r2SCAN meta-GGA run on Sr2LaCu3O7 (Pmmm) finished: energy above the convex hull = 29 meV atom⁻¹, crystal binding energy relative to isolated atoms = 5.04 eV per atom, density of states at the Fermi level = 0.19 per eV per atom, bare electronic specific heat coefficient γ = 5.7 mJ/(mol K²), volumetric mass density = 6.07 g/cm^3
r2SCAN meta-GGA run on Zr9Re4P (P63/mmc) finished: energy above the convex hull = 20 meV atom⁻¹, crystal binding energy relative to isolated atoms = 6.51 eV per atom, density of states at the Fermi level = 0.92 per eV per atom, bare electronic specific heat coefficient γ = 30.2 mJ/(mol K²), volumetric mass density = 9.51 g/cm^3, formation energy E_f calculated with spin–orbit coupling (SOC) = -0.451 eV per atom
r2SCAN meta-GGA run on ZrTiCSe (P-6m2) finished: energy above the convex hull = 29 meV atom⁻¹, crystal binding energy relative to isolated atoms = 6.40 eV per atom, density of states at the Fermi level = 0.23 per eV per atom, bare electronic specific heat coefficient γ = 2.16 mJ/(mol K²), volumetric mass density = 6.38 g/cm^3
r2SCAN+rVV10 run on SrPdSb3 (Pbcm) finished: energy above the convex hull = 63 meV atom⁻¹, crystal binding energy relative to isolated atoms = 3.58 eV per atom, density of states at the Fermi level = 0.44 per eV per atom, bare electronic specific heat coefficient γ = 5.20 mJ/(mol K²), volumetric mass density = 7.00 g/cm^3, formation energy E_f calculated with spin–orbit coupling (SOC) = -0.621 eV per atom
r2SCAN meta-GGA run on CrFe11Si4 (R-3m) finished: energy above the convex hull = 44 meV atom⁻¹, crystal binding energy relative to isolated atoms = 4.76 eV per atom, density of states at the Fermi level = 0.61 per eV per atom, bare electronic specific heat coefficient γ = 23.0 mJ/(mol K²), volumetric mass density = 7.28 g/cm^3
r2SCAN meta-GGA run on BaCa4Ag2 (P21/m) finished: energy above the convex hull = 47 meV atom⁻¹, crystal binding energy relative to isolated atoms = 2.45 eV per atom, density of states at the Fermi level = 0.85 per eV per atom, bare electronic specific heat coefficient γ = 14.07 mJ/(mol K²), volumetric mass density = 3.41 g/cm^3
r2SCAN meta-GGA run on ZrTiSbP (P-6m2) finished: energy above the convex hull = 11 meV atom⁻¹, crystal binding energy relative to isolated atoms = 5.22 eV per atom, density of states at the Fermi level = 0.30 per eV per atom, bare electronic specific heat coefficient γ = 2.84 mJ/(mol K²), volumetric mass density = 6.17 g/cm^3, formation energy E_f calculated with spin–orbit coupling (SOC) = -1.142 eV per atom
r2SCAN meta-GGA run on Ni4GeP (Pnma) finished: energy above the convex hull = 20 meV atom⁻¹, crystal binding energy relative to isolated atoms = 4.71 eV per atom, density of states at the Fermi level = 0.40 per eV per atom, bare electronic specific heat coefficient γ = 5.70 mJ/(mol K²), volumetric mass density = 8.22 g/cm^3
r2SCAN+rVV10 run on La6FeBi2 (P-62m) finished: energy above the convex hull = 88 meV atom⁻¹, crystal binding energy relative to isolated atoms = 4.46 eV per atom, density of states at the Fermi level = 1.29 per eV per atom, bare electronic specific heat coefficient γ = 27.36 mJ/(mol K²), volumetric mass density = 7.53 g/cm^3, formation energy E_f calculated with spin–orbit coupling (SOC) = -0.521 eV per atom
r2SCAN meta-GGA run on Pt3Sn2Ge2 (C2/m) finished: energy above the convex hull = 91 meV atom⁻¹, crystal binding energy relative to isolated atoms = 4.88 eV per atom, density of states at the Fermi level = 0.32 per eV per atom, bare electronic specific heat coefficient γ = 5.32 mJ/(mol K²), volumetric mass density = 11.6 g/cm^3, formation energy E_f calculated with spin–orbit coupling (SOC) = -0.374 eV per atom
r2SCAN meta-GGA run on LaNbSi (I4/mmm) finished: energy above the convex hull = 67 meV atom⁻¹, crystal binding energy relative to isolated atoms = 5.58 eV per atom, density of states at the Fermi level = 0.60 per eV per atom, bare electronic specific heat coefficient γ = 4.23 mJ/(mol K²), volumetric mass density = 6.19 g/cm^3
r2SCAN meta-GGA run on YMnGe2 (Cmmm) finished: energy above the convex hull = 34 meV atom⁻¹, crystal binding energy relative to isolated atoms = 4.37 eV per atom, density of states at the Fermi level = 0.39 per eV per atom, bare electronic specific heat coefficient γ = 3.68 mJ/(mol K²), volumetric mass density = 6.30 g/cm^3
r2SCAN meta-GGA run on SrRh5P3 (Cmcm) finished: energy above the convex hull = 78 meV atom⁻¹, crystal binding energy relative to isolated atoms = 5.22 eV per atom, density of states at the Fermi level = 0.32 per eV per atom, bare electronic specific heat coefficient γ = 6.75 mJ/(mol K²), volumetric mass density = 8.05 g/cm^3
r2SCAN meta-GGA run on CaAg2Sn (Pmmn) finished: energy above the convex hull = 74 meV atom⁻¹, crystal binding energy relative to isolated atoms = 3.12 eV per atom, density of states at the Fermi level = 0.22 per eV per atom, bare electronic specific heat coefficient γ = 2.12 mJ/(mol K²), volumetric mass density = 6.85 g/cm^3, formation energy E_f calculated with spin–orbit coupling (SOC) = -0.350 eV per atom
r2SCAN meta-GGA run on Fe2Ge (P-62m) finished: energy above the convex hull = 107 meV atom⁻¹, crystal binding energy relative to isolated atoms = 4.36 eV per atom, density of states at the Fermi level = 0.40 per eV per atom, bare electronic specific heat coefficient γ = 2.82 mJ/(mol K²), volumetric mass density = 8.17 g/cm^3
r2SCAN meta-GGA run on CaLa3Fe (Pm-3m) finished: energy above the convex hull = 162 meV atom⁻¹, crystal binding energy relative to isolated atoms = 3.55 eV per atom, density of states at the Fermi level = 0.95 per eV per atom, bare electronic specific heat coefficient γ = 11.20 mJ/(mol K²), volumetric mass density = 4.90 g/cm^3
r2SCAN meta-GGA run on Ca2Si9B36C (Cm) finished: energy above the convex hull = 21 meV atom⁻¹, crystal binding energy relative to isolated atoms = 5.94 eV per atom, density of states at the Fermi level = 0.25 per eV per atom, bare electronic specific heat coefficient γ = 28.8 mJ/(mol K²), volumetric mass density = 2.50 g/cm^3
r2SCAN meta-GGA run on TaMnRuGa (F-43m) finished: energy above the convex hull = 110 meV atom⁻¹, crystal binding energy relative to isolated atoms = 5.41 eV per atom, density of states at the Fermi level = 0.49 per eV per atom, bare electronic specific heat coefficient γ = 4.64 mJ/(mol K²), volumetric mass density = 11.56 g/cm^3, formation energy E_f calculated with spin–orbit coupling (SOC) = -0.330 eV per atom
r2SCAN meta-GGA run on Y3Mg3Ir2Cu (P-62m) finished: energy above the convex hull = 0.0 meV atom⁻¹, crystal binding energy relative to isolated atoms = 4.50 eV per atom, density of states at the Fermi level = 0.62 per eV per atom, bare electronic specific heat coefficient γ = 13.14 mJ/(mol K²), volumetric mass density = 7.05 g/cm^3, formation energy E_f calculated with spin–orbit coupling (SOC) = -0.535 eV per atom
r2SCAN meta-GGA run on CuAgAuZn3 (P21/m) finished: energy above the convex hull = 109 meV atom⁻¹, crystal binding energy relative to isolated atoms = 2.47 eV per atom, density of states at the Fermi level = 0.26 per eV per atom, bare electronic specific heat coefficient γ = 3.72 mJ/(mol K²), volumetric mass density = 10.48 g/cm^3, formation energy E_f calculated with spin–orbit coupling (SOC) = -0.043 eV per atom
r2SCAN meta-GGA run on Mg2Ir3Zn3 (Amm2) finished: energy above the convex hull = 52 meV atom⁻¹, crystal binding energy relative to isolated atoms = 3.96 eV per atom, density of states at the Fermi level = 0.44 per eV per atom, bare electronic specific heat coefficient γ = 8.24 mJ/(mol K²), volumetric mass density = 11.47 g/cm^3, formation energy E_f calculated with spin–orbit coupling (SOC) = -0.299 eV per atom
r2SCAN meta-GGA run on LaY2Mg (P4mm) finished: energy above the convex hull = 33 meV atom⁻¹, crystal binding energy relative to isolated atoms = 3.50 eV per atom, density of states at the Fermi level = 0.79 per eV per atom, bare electronic specific heat coefficient γ = 7.48 mJ/(mol K²), volumetric mass density = 4.37 g/cm^3
r2SCAN meta-GGA run on Ca2PdPt2 (C2/c) finished: energy above the convex hull = 45 meV atom⁻¹, crystal binding energy relative to isolated atoms = 4.80 eV per atom, density of states at the Fermi level = 0.34 per eV per atom, bare electronic specific heat coefficient γ = 4.00 mJ/(mol K²), volumetric mass density = 9.22 g/cm^3, formation energy E_f calculated with spin–orbit coupling (SOC) = -0.838 eV per atom
r2SCAN meta-GGA run on Ti6Fe5Ir (Immm) finished: energy above the convex hull = 3 meV atom⁻¹, crystal binding energy relative to isolated atoms = 5.25 eV per atom, density of states at the Fermi level = 0.45 per eV per atom, bare electronic specific heat coefficient γ = 12.8 mJ/(mol K²), volumetric mass density = 7.81 g/cm^3, formation energy E_f calculated with spin–orbit coupling (SOC) = -0.373 eV per atom